{"compound": "Sc5Ru6Sn", "space_group": "Cmmm", "method": "DFT (r2SCAN)", "energy above the hull (EAH) [meV/atom]": 8, "E_coh [eV/atom]": 5.65, "Fermi-level density of states [per eV per atom]": 0.73, "bare electronic specific heat coefficient γ [mJ/(mol K²)]": 20.8, "density [g/cm^3]": 8.08, "ΔH_f (incl. SOC) [eV/atom]": -0.547}
{"compound": "In1 N3 W1", "space_group": "C2/m", "method": "PET-MAD, harmonic, at constant volume, on a structure that the potential relaxed and DFT didn't", "constant-volume heat capacity C_V at 298 K (MLIP, harmonic approximation) [J/(mol K)]": 93.0}
{"compound": "amorphous Te-Se-Sb (37 at.% Se and 25 at.% Sb, balance Te)", "method": "r²SCAN+rVV10", "remark": "a learned potential made the glass", "vibrational entropy at room temperature [k_B per atom]": 5.79, "zero-point energy (ZPE) [meV/atom]": 19.2}
{"compound": "Ag1 Au2 Ba2", "space_group": "Immm", "method": "DFT (r2SCAN)", "energy above the hull (EAH) [meV/atom]": 53, "E_coh [eV/atom]": 3.37, "Fermi-level density of states [per eV per atom]": 0.53, "bare electronic specific heat coefficient γ [mJ/(mol K²)]": 6.25, "density [g/cm^3]": 8.63, "ΔH_f (incl. SOC) [eV/atom]": -0.600}
{"compound": "Ga2 Pd1 Tm1", "space_group": "Cmcm", "method": "DFT (r2SCAN)", "energy above the hull (EAH) [meV/atom]": 0.0, "Fermi-level density of states [per eV per atom]": 0.35, "bare electronic specific heat coefficient γ [mJ/(mol K²)]": 3.32, "density [g/cm^3]": 9.68}
{"compound": "Ga7 Mn5 Sc1", "space_group": "Imm2", "method": "DFT (r2SCAN)", "energy above the hull (EAH) [meV/atom]": 78, "E_coh [eV/atom]": 3.33, "Fermi-level density of states [per eV per atom]": 0.52, "bare electronic specific heat coefficient γ [mJ/(mol K²)]": 16.0, "density [g/cm^3]": 6.73}
{"compound": "Y2Ir3PdGa4", "space_group": "P-4m2", "method": "DFT (r2SCAN)", "energy above the hull (EAH) [meV/atom]": 21, "E_coh [eV/atom]": 5.32, "Fermi-level density of states [per eV per atom]": 0.46, "bare electronic specific heat coefficient γ [mJ/(mol K²)]": 10.9, "density [g/cm^3]": 10.55, "ΔH_f (incl. SOC) [eV/atom]": -0.806}
{"compound": "Ba6GaI5", "space_group": "C2/m", "method": "r²SCAN+rVV10", "energy above the hull (EAH) [meV/atom]": 0.0, "E_coh [eV/atom]": 3.42, "Fermi-level density of states [per eV per atom]": 0.42, "bare electronic specific heat coefficient γ [mJ/(mol K²)]": 11.9, "density [g/cm^3]": 4.95, "ΔH_f (incl. SOC) [eV/atom]": -1.441}